We ran LDA on CsRbCd2SbAs (space group Imm2, no. 44) and found that its density of states N(E) averaged over approximately E_F ± 0.4 eV is 0.107 states/eV per atom. We ran PBEsol on Nb6C3N2 (space group C2/m, no. 12) and found that its V/N is 11.7 Å³ per atom. When Mg4AgGa5 (space group P4/mmm) is calculated with r2SCAN, the average Bader volume of Mg is 6.6 Å3, the average Bader volume of Ag is 18.2 Å3 and the average Bader volume of Ga is 27.0 Å3. When Zn3Mn2O7 (space group Cmc21, no. 36) is calculated with r²SCAN+U, the 300 K effective density of valence-band states N_V is 5.5e+20 cm^-3, the valence-band separation E_v1 − E_v2 within the VBM spin channel is 0.00 eV and the energy spacing ΔE between the α- and β-spin valence-band tops is 0.08 eV. When rock-salt ZrN (space group Fm-3m) (-3% uniaxial strain along [111]) is calculated with HSE06, the density of states N(E) averaged over approximately E_F ± 0.2 eV is 0.264 states/eV per atom and the ⟨v_F⟩ is 12.21 10⁵ m/s. When the (1 -2 1) face of Cu2Mg7O9 (space group P-1, no. 2) (outermost layer 2 O, subsurface Cu2Mg7O5) is calculated with r2SCAN, the out-of-plane displacement of outer oxygen atoms (positive away from the slab centre) is 0.06 angstrom. We ran HSE06+SOC on conduction electrons in CaZn3(CO3)4 (space group R32, no. 155) and found that its thermoelectric power (TEP) at 600 K with doping of 1e+18 per cubic centimetre is -650 μV K⁻¹, its thermoelectric power (TEP) at 600 K with doping of 1e+19 per cubic centimetre is -452 μV K⁻¹, its thermoelectric power (TEP) at 600 K with doping of 1e+20 per cubic centimetre is -259 μV K⁻¹ and its thermoelectric power (TEP) at 600 K with doping of 1e+21 per cubic centimetre is -99 μV K⁻¹. When CaCu3Sn4O12 (space group Im-3, no. 204) is calculated with r2SCAN, the asymmetry parameter of the electric field gradient at Sn is 0.00, the zz component of the O electric-field-gradient tensor in its principal axis system is -8.37 ×10²¹ V/m², the asymmetry parameter of the electric field gradient at O is 0.55, the modulus of the oxygen nuclear quadrupole coupling e²Qq/h is 5.18 MHz and the max. NQR freq. (O) is 1.48 MHz. When MgCd4O5 (space group I4/m, no. 87) is calculated with r2SCAN, the C11 is 222 GPa, the C12 is 111 GPa, the C13 is 113 GPa, the C33 is 227 GPa, the C44 is 63.1 GPa and the C66 is 62.9 GPa. When KFeCrV2O8(OH) (space group P21/m) is calculated with r2SCAN, the maximum local magnetic moment is 3.79 Bohr magnetons, the saturation magnetic polarisation J_s is 0.00 T and the ferromagnetic stabilization energy relative to the lowest competing magnetic order is -26.1 meV per magnetic atom. We ran PBEsol on SrZn2 (space group Cmmm, no. 65) (remark: doubtful: the cell's symmetry or starting geometry may have kept it from a lower structure) and found that its electron-phonon resistivity at 300 K is 18.1 μΩ cm. We ran r2SCAN on orthorhombic potassium aluminate (+1.6% (001) biaxial strain, out-of-plane dimension fixed) and found that its strain energy per atom is 3.372 meV atom⁻¹ and its average in-plane stress (tensile positive) is 2.284 GPa. When BaCoN3 (space group Cmcm, no. 63) is calculated with r2SCAN, the net spin moment is 0.00 μB/atom. We ran r2SCAN on the (1 1 1) face of CsCl-type ZrIr and found that its surface energy is 1.55 J/m². We ran r²SCAN+rVV10 on the (10-10) surface of Ca5As3 (space group P63/mcm) (ending in CaAs over Ca) and found that its work function is 2.58 eV. When holes in lithium tetrachlorogallate (LiGaCl4) (space group P21/c, no. 14) is calculated with r²SCAN+SOC (remark: The holes are so heavy that they may hop rather than move in bands, which the calculation assumes), the (S²σ/τ)_max at T = 300 K is 7.8 ×10¹⁰ W/(m K² s), the (S²σ/τ)_max at T = 600 K is 9.9 ×10¹⁰ W/(m K² s) and the (S²σ/τ)_max at T = 900 K is 9.5 ×10¹⁰ W/(m K² s). When conduction electrons in BaAgSb (space group P63/mmc, no. 194) is calculated with r²SCAN+SOC (remark: The undoped crystal's own electrons and holes change the coefficient by 10 μV/K or more up to 10¹⁸ per cm³ at 300 K, up to 10¹⁹ at 600 K and up to 10²⁰ at 900 K, and the second set's often at heavier doping and lower temperature too. Those values, of which some even have their sign reversed, hang on the gap, and on giving electrons and holes the same relaxation time. r2SCAN usually makes a gap too narrow. HSE06 gives these bands a gap of 0.33 eV), the (S²σ/τ)_max at T = 300 K is 13 ×10¹⁰ W/(m K² s), the (S²σ/τ)_max at T = 600 K is 37 ×10¹⁰ W/(m K² s) and the (S²σ/τ)_max at T = 900 K is 70 ×10¹⁰ W/(m K² s). When PbIn2I2Cl2 (space group C2/m) is calculated with r²SCAN+rVV10, the hull distance is 72 meV atom⁻¹, the cohesive energy per atom is 2.84 eV atom⁻¹, the ρ_calc is 5.20 g cm⁻³ and the ΔE_f with SOC is -0.806 eV atom⁻¹. We ran HSE06+D3 on Ru2OCl6 (space group C2/m, no. 12) and found that its heat of formation is -0.69 eV atom⁻¹. When Ba2Ir3SbO12 (space group C2, no. 5) is calculated with r2SCAN, the θ_CW is -565 K. We ran r2SCAN on Sc5Pd2 (space group Cccm, no. 66) and found that its lightness in the CIE L*a*b* color space is 77, its CIELAB a* (+ red, − green) is 0.00, its b* coordinate in CIELAB colour space is 8 and its CIELAB chroma is 8. We ran r²SCAN+rVV10 on K3TlPu2S6 (space group C2/m, no. 12) and found that its saturation magnetic polarisation J_s is 0.29 T. We ran isotropic Eliashberg theory in r²SCAN on FeCo3Si8 (space group Pm-3m, no. 221) (spin-orbit: if heavy) and found that its T_c (isotropic Migdal–Eliashberg) is 5.5 K. When YIn(BO3)2 (space group R-3, no. 148) is calculated with r2SCAN, the ρ_calc is 4.77 g cm⁻³, the E_hull (compound itself excluded from the hull) is 15 meV atom⁻¹ and the cohesive energy per atom is 6.41 eV atom⁻¹. When the (1 0 0) face of FeMo3S4 (space group P-1, no. 2) (outermost layer Fe, subsurface S, from the bulk band edges) is calculated with HSE06, the surface ionization potential is 5.23 eV. When KNa2BiBr6 (space group R3, no. 146) is calculated with r²SCAN+rVV10, the electron effective mass in the ab plane is 1.9 m₀ and the m_e*[001] is 6.3 m₀. When the point defect Hf_Ca (10-fold site) in Ca3SiO (space group Imma, no. 74) (on 1 of 18 sublattice sites) is calculated with r2SCAN (remark: doubtful: the moment doesn't fit the electron count, so bands are partly filled on this k-mesh), the total spin magnetic moment of the cell is 0.519 Bohr magnetons and the largest local magnetic moment (spin contribution) is 0.149 Bohr magnetons. We ran r2SCAN on Cu6AlSn (space group P-6m2) (on the lattice of Cu6InSn) and found that its density of states N(E) averaged over approximately E_F ± 0.2 eV is 0.314 states/eV per atom. We ran HSE06 on the (1 1 0) face of dimagnesium carbide (Mg2C) (space group Fm-3m, no. 225) (thickness t = 15.3 Å) and found that its calculated electronic band gap is 1.32 eV. When Zr2TiSn (space group P4/mmm, no. 123) is calculated with r2SCAN, the n(Zr 4d) per atom summed over filled states is 3.2, the occupied Zr 4d band centre relative to E_F is -1.64 eV, the n(Ti 3d) per atom summed over filled states is 2.8, the occupied Ti 3d band centre relative to E_F is -1.21 eV, the n(Sn 5s) per atom summed over filled states is 1.3 and the occupied Sn 5s band centre relative to E_F is -8.19 eV. We ran r2SCAN on RaPdF6 (space group R-3m) and found that its hull distance is 0.0 meV atom⁻¹, its cohesive energy per atom is 3.95 eV atom⁻¹, its ρ_calc is 6.06 g cm⁻³ and its ΔE_f with SOC is -2.596 eV atom⁻¹. When SrPtF5 (space group C2/c, no. 15) is calculated with r2SCAN, the Im ε_inter at ħω = 0.5 eV is 0.00, the Im ε_inter at ħω = 0.75 eV is 0.00, the Im ε_inter at ħω = 1 eV is 0.00, the Im ε_inter at ħω = 1.25 eV is 0.02, the Im ε_inter at ħω = 1.5 eV is 0.09 and the Im ε_inter at ħω = 2 eV is 0.06.